First-principles data

r²SCAN gives Ag3Au(SO4)Te (space group #198) a volume of 16.7 Å³ per atom.
r²SCAN predicts that TiRhZn4 (space group #216) has a volume of 13.8 Å³ per atom.
r²SCAN gives Ba3Ag2Bi4 (space group #12) a volume of 35.9 Å³ per atom.
r²SCAN gives MgPt4CuGa2 (space group R-3m) a volume of 14.4 Å³ per atom.
GGA-PBEsol predicts that MoCo2NiAl2 (space group I4mm) has a volume of 11.8 Å³ per atom.
PET-OMAD-S (machine-learned potential) gives B3PAsSb (space group #156) a volume of 14.3 Å³ per atom.
r2SCAN+rVV10 predicts that Sc2RhTa3O6F12 (space group #147) has a volume of 13.6 Å³ per atom.
rev-vdW-DF2 gives Pt2CuIn (space group #65) a volume of 15.9 Å³ per atom.
r2SCAN+rVV10 gives Y2MgZrSe6 (space group #13) (no spin) a volume of 26.6 Å³ per atom.
EAM (force field) predicts that WCo2Ni (space group #139) (remark: doubtful: it relaxed to a cell whose proportions differ from the given one's by over 8%) has a volume of 12.1 Å³ per atom.
r²SCAN gives Dy2Fe17C3 (space group #166) a volume of 12.4 Å³ per atom.
GGA-PBEsol gives Hf2Ni4ZnAl (space group P-3m1) a volume of 13.9 Å³ per atom.